First-principles data

W2B7 (space group P-3m1) | DFT-LDA | TD-DFT reflectivity R at λ = 58.4 nm 40.9 % | TD-DFT reflectivity R at λ = 30.4 nm 0.50 % | inverse absorption coefficient α⁻¹ at 58.4 nm from time-dependent density functional theory 6.5 nm | inverse absorption coefficient α⁻¹ at 30.4 nm from time-dependent density functional theory 31.3 nm